At the hybrid DFT (HSE06) level, F2O4V3 (#7) shows a max abs(m) in V atomic spheres of 1.56 μB.
At the hybrid DFT (HSE06) level, the Al_Si–B_Si pair in hafnium silicate (#141) (remark: Al_Si–B_Si can rearrange into a lower defect; shallow levels aren't counted) shows a lowest charge at which the defect is stable of -2 e.
According to r²SCAN+rVV10, AuBi2 (Pa-3) has a plasma energy ħω_p of 4.94 eV, an rms band velocity at the Fermi level of 7.80 ×10⁵ m/s and a ρ_0 × λ of 16.5 ×10⁻¹⁶ Ω m².
At the r²SCAN+rVV10 level, the (100) surface of Ag2ZnSiTe4 (I-4) (remark: perhaps lowered by a distortion) shows a surface energy of 0.47 J m-2.
According to DFT (r2SCAN), rhodium palladium arsenide (RhPd3As2) (#72) has a bare conduction-electron plasma energy E_p of 3.78 eV, a smallest principal Drude plasma energy ħω_p of 2.80 eV, a lowest-energy plasmon of 15.75 eV, a Q_LSP (−ε′/ε″) at 633 nm of 0.01, a solar energy absorption of an opaque layer of 46 % and a visible light transmission (VLT) through a 10 nm film of 28 %.
At the r²SCAN+U level, RbMnF4·H2O (#15) shows a number of electrons in occupied 1s states per H atom of 0.3, an occupied H 1s band center relative to the valence band maximum of -7.37 eV, a number of electrons in occupied 2p states per F atom of 5.7 and an occupied F 2p band center relative to the valence band maximum of -3.58 eV.
According to MACE-MPA-0 (machine-learned potential), calcium rhodium indium germanide (Ca3RhIn3Ge2) (#189) (remark: without LO-TO splitting) has an ω_max(Γ) of 170 1/cm.
According to perturbation theory (r²SCAN), PoSe2 (#164) (temperature: 600, bands: hse06, carriers: holes, doping: 19) has an ε_∞ (AMSET input) of 18.0.
At the vdW-DF-cx level, Ta8Sn intermetallic (#139) shows an average DOS within approximately ±0.2 eV of the Fermi level of 1.047 states/eV per atom.
At the Boltzmann equation in r²SCAN level, copper scandium sulfide (CuScS2) (#156) shows a r2SCAN BTE coherent share of κ_lat at 300 K of 3.57 %, a κ_ph anisotropy ratio (max/min, 300 K, r2SCAN-BTE) of 1.34, a lattice thermal conductivity along the least conductive direction at 300 K (BTE, r2SCAN) of 3.60 W/(m K), a r2SCAN Boltzmann-equation mean phonon linewidth relative to frequency at 300 K of 3.28 % and a κ_l,avg at T = 300 K (r²SCAN) of 4.4 W/(m K).
According to r²SCAN+rVV10, cesium neodymium thulium selenide (Cs3NdTm2Se6) (#12) (remark: 4f levels left out) has a distance to the convex hull of 6 meV atom⁻¹ and a crystal density of 5.86 g/cc.
At the DFT (r2SCAN) level, ordered CaIn0.5Ga0.5 (#123) shows a calcium 3d density of states at the Fermi energy per eV per calcium atom of 0.32, an indium 5s density of states at the Fermi energy per eV per indium atom of 0.044, an indium 5p density of states at the Fermi energy per eV per indium atom of 0.47, a gallium 4s density of states at the Fermi energy per eV per gallium atom of 0.043 and a gallium 4p density of states at the Fermi energy per eV per gallium atom of 0.55.
At the DFT (r2SCAN) level, manganese nickel antimonide (Mn4Ni15Sb) (#123) shows a D(E_F) with spin-orbit interaction of 0.49 per eV per atom.
At the hybrid DFT (HSE06) level, Bi6Sc5IrTe6O36 (P321) shows a bandgap calculated with spin–orbit coupling (SOC) of 2.12 eV.
At the DFT (r2SCAN) level, ScAuAl intermetallic (#62) shows a number of electrons in occupied 3d states per Sc atom of 1.8, a DOS-weighted average of E − E_F over occupied Sc 3d states of -2.02 eV, a number of electrons in occupied 5d states per Au atom of 9.5, a DOS-weighted average of E − E_F over occupied Au 5d states of -5.68 eV, a number of electrons in occupied 3p states per Al atom of 2.7 and a DOS-weighted average of E − E_F over occupied Al 3p states of -3.03 eV.
At the DFT (r2SCAN) level, scandium zirconium ruthenium silicide (Sc2ZrRu3Si3) (#38) shows a volume per atom of 15.5 Å3/atom.